DFT results

r²SCAN predicts that Ca2ZnO3 [Cmc21] has a Fröhlich coupling constant α for electrons of 1.73, an e⁻ polaron binding energy of 118 meV, a polaron mass for electrons of 0.58 m_e, a hole Fröhlich coupling constant of 5.42 and an average energy of the polar longitudinal-optic modes of 67 meV. HSE predicts that Sn at the In position (Sn(In)) in AgIn2SbTe2 [Cmc2_1] has a (+/0) level relative to the valence band maximum of 0.33 eV, a (+/0) level's depth below the conduction band minimum of 0.15 eV, a (0/-) level relative to the valence band maximum of 0.38 eV and a (0/-) level's depth below the conduction band minimum of 0.10 eV. r²SCAN predicts that Sr2PbV2O8 (strontium lead vanadium oxide) [R3m] has a main component Vzz of the EFG tensor at Pb of -20.4 ×10²¹ V/m² and a Pb-site field-gradient asymmetry parameter of 0.00. r²SCAN predicts that the Ho-Co-Al compound Ho2Co2Al [Immm] has a shear modulus of 32.7 GPa, a Young's modulus of 87.3 GPa, a Poisson's ratio ν of 0.34, a ρ_calc of 8.64 g cm⁻³, a bulk modulus of 85.9 GPa and a universal anisotropy factor AU of 0.64. r²SCAN predicts that Ca3PtGa3Si2 [P-62m] has a lightness in the CIE L*a*b* color space of 79, a color coordinate a* of -3, a CIE 1976 b* coordinate of 0.00 and a CIELAB chroma C* of 3. r²SCAN+U gives Fe2P2O7 [P21/c] an occupation n_3d per Fe atom of 6.2, a barycentre of the filled part of the Fe 3d band referenced to the valence band edge Ev of -3.23 eV, an occupation n_3p per P atom of 0.9, a barycentre of the filled part of the P 3p band referenced to the valence band edge Ev of -6.89 eV, an occupation n_2p per O atom of 4.9 and a barycentre of the filled part of the O 2p band referenced to the valence band edge Ev of -4.73 eV. r²SCAN gives Mn6AlP4 (manganese aluminum phosphide) [P-6m2] a Mn-3d N(EF) per eV per Mn atom of 0.61, an Al-3p N(EF) per eV per Al atom of 0.097 and a P-3p N(EF) per eV per P atom of 0.16. r²SCAN+rVV10 predicts that Mg2Cd3Se5 [I-4m2] (at 300 K) has a median phonon mean free path for heat conduction of 74 nm, a thermal-conductivity-weighted median phonon group velocity of 1.8 km s⁻¹ and a τ_median of heat-conducting phonons of 47 ps. r²SCAN + SOC predicts that free carriers (electrons) in CuSnIrS4 (copper tin iridium sulfide) [Imma] (remark: The undoped crystal's own electrons and holes change the coefficient by 10 μV/K or more up to 10¹⁸ per cm³ at 900 K, and the second set's often at heavier doping and lower temperature too. Those values hang on the gap, and on giving electrons and holes the same relaxation time. r2SCAN usually makes a gap too narrow. HSE06 gives these bands a gap of 1.54 eV) has a maximum S²σ/τ at 300 K for abs(S) ≥ 100 μV/K of 2.8 ×10¹⁰ W/(m K² s) and a maximum S²σ/τ at 600 K for abs(S) ≥ 100 μV/K of 24 ×10¹⁰ W/(m K² s). r²SCAN gives the Mg-Ni-Sn compound Mg3Ni4Sn2 [P-3m1] an average partial charge on magnesium by Bader partitioning of 1.57 e, an average partial charge on nickel by Bader partitioning of -0.98 e and an average partial charge on tin by Bader partitioning of -0.39 e. r²SCAN + SOC predicts that free carriers (electrons) in ISbTe [C2/m] (remark: The undoped crystal's own electrons and holes change the coefficient by 10 μV/K or more up to 10¹⁸ per cm³ at 900 K, and the second set's often at heavier doping and lower temperature too. Those values hang on the gap, and on giving electrons and holes the same relaxation time. r2SCAN usually makes a gap too narrow. HSE06 gives these bands a gap of 1.04 eV) has a maximum power factor per unit relaxation time (PF/τ) at 300 K of 4.3 ×10¹⁰ W/(m K² s), a maximum power factor per unit relaxation time (PF/τ) at 600 K of 11 ×10¹⁰ W/(m K² s) and a maximum power factor per unit relaxation time (PF/τ) at 900 K of 19 ×10¹⁰ W/(m K² s). r²SCAN gives AuBiLaSb [Pmm2] (remark: doubtful) a DOS near EF (about ±0.2 eV) of 0.313 states/eV per atom. HSE predicts that BaCdAl4O8 (barium cadmium aluminum oxide) [P-31m] has an E_form of -2.85 eV/atom. r²SCAN predicts that the (100) surface of Rh3P2 (rhodium phosphide) [P-4m2] (terminated by a half-occupied layer of RhP over Rh2P) has a work function of 4.63 eV. HSE predicts that 8H-BaMnO3 [P63/mmc] has a computed direct gap Eg^dir of 3.56 eV. r²SCAN+rVV10 shifted to the HSE06 gap predicts that Rb2MnZr3S8 (rubidium manganese zirconium sulfide) [R3m] has a computed absorption threshold measured from the band-gap energy of 0.25 eV, a direct absorption edge (α = 10 μm⁻¹) of 2.49 eV, a direct absorption coefficient at 589 nm of 1.5 per μm and an ideal PCE at 0.5 μm absorber thickness (direct transitions only) of 21.1 %.